First-principles data

crystal	symmetry	case	theory	remark	result
KFe2Br8	C2/m, monoclinic	-	r2SCAN+U+rVV10	-	mean atoms-in-molecules (AIM) charge on K 0.86 e; mean atoms-in-molecules (AIM) charge on Fe 1.39 e; mean atoms-in-molecules (AIM) charge on Br -0.46 e
Be2Si2As3P	C2	Nb on Si's site, in the growth that favours it most	r2SCAN with HSE06 band edges	-	defect formation energy E^f for a mid-gap Fermi level 2.56 eV
Rb2PdCl2FBr	Amm2, orthorhombic	-	HSE06	doubtful: the cell and its end members may not have kept one structure	energy of mixing ΔE_mix (reference states: Rb2PdF3Br and Rb2PdCl3Br, both in space group Amm2) 12.72 meV atom⁻¹
titanium (Ti)	P6/mmm, hexagonal	[0001] axis strained uniaxially by -0.75%	r2SCAN	-	average lateral strain 0.133 %
RaO	Fm-3m	-	PET-MAD-S 1.6 (machine-learned potential)	-	atomic volume 23.3 Å³/atom
LaAg2GaGe	P4/nmm	-	r2SCAN	-	magnetic moment per atom 0.00 μ_B/atom
manganese sulfide (MnS)	Amm2, orthorhombic	-	r2SCAN	-	electron effective mass 0.95 m_e
NiTi2O5	Cmcm, orthorhombic	-	PBEsol+DMFT at 600 K	-	magnetic-ion PDOS normalized to the total DOS at the poorer DMFT gap edge (0 when the gap is absent or determined by a wide band) 0.00 %
Ca2ZnAl7	P4mm	-	r2SCAN	-	mean atoms-in-molecules (AIM) charge on Ca 1.36 e; mean atoms-in-molecules (AIM) charge on Zn -1.82 e
Ag2VF6	P4_2/mnm, tetragonal	-	r2SCAN+U	-	V–F nearest-neighbor distance 1.81 Å; Ag–F nearest-neighbor distance 2.36 Å
Tl2Se2S	Cmc21	-	r2SCAN+rVV10	with spin-orbit coupling	energy relative to competing phases 75 meV atom⁻¹
rutile titanium dioxide	P4_2/mnm, tetragonal	Mg incorporated on the Ti sublattice paired with Mg incorporated on the Ti sublattice	HSE06	sensitive to the host's soft mode; Mg_Ti–Mg_Ti(-4) may not be converged	spin magnetic moment in the -4 charge state 0 μ_B
Rb2PtF6	P-3m1	electrons	r2SCAN with spin–orbit coupling	The electrons are so heavy that they may hop rather than move in bands, which the calculation assumes	Seebeck coefficient (1e+18 cm⁻³ doping, 300 K) -794 uV/K; Seebeck coefficient (1e+19 cm⁻³ doping, 300 K) -596 uV/K; Seebeck coefficient (1e+20 cm⁻³ doping, 300 K) -397 uV/K; Seebeck coefficient (1e+21 cm⁻³ doping, 300 K) -196 uV/K
HfZrO4	Cmmm	Si on Zr's site	r2SCAN with HSE06 band edges	further charges may be stable	PL FWHM (300 K, electron capture, initial charge +1) 0.71 eV
SnPd2SeS2	C2/m, monoclinic	-	PBEsol	-	calculated density 6.818 g cm⁻³; mean nearest-neighbour distance 2.456 Å; lattice constant a 13.06 Å; b-axis length 7.069 Å; lattice parameter c 5.008 Å; conventional unit-cell parameter β 91.36 degrees
Ba2CuNiGe6	Amm2	at 4 GPa	r2SCAN	without LO-TO splitting	ω_max(Γ) 227 cm^-1
LaMnIn5	P4/mmm	-	r2SCAN	-	formation energy -0.37 eV atom⁻¹
BaAg2Ga6	Immm, orthorhombic	-	r2SCAN	-	worst-axis ρ0λ 23.4 ×10⁻¹⁶ Ω m²
MnAg2Ga	P4/mmm, tetragonal	-	mTASK	-	average DOS within approximately ±0.4 eV of the Fermi level 0.301 states/eV per atom; maximum site-projected spin moment 4.291 μ_B
FeCo4Pt5	Pmmm	-	PET-OMat-S (machine-learned potential)	-	B0 155 GPa
Ni6PdPt2	P4_2/mnm, tetragonal	-	r2SCAN	-	NN Ni–Ni separation 2.44 Å; Ni–Pt nearest-neighbor distance 2.52 Å; Ni–Pd nearest-neighbor distance 2.59 Å
VFeNiGa	F-43m	-	r2SCAN with spin–orbit coupling	-	mL(Ni) with spins along the c direction 0.011 μ_B; mL(Ni) with spins along the a direction 0.005 μ_B
Re(0001) on Si2N2O(110) (sinoite structure)	-	-	r2SCAN+rVV10 with HSE06 band edges	-	Schottky barrier Φn 3.96 eV
KIn4Br5	I4/m, tetragonal	-	r2SCAN+rVV10	-	ab-plane hole mass 0.94 m_e; mh* (∥ c) 0.30 m_e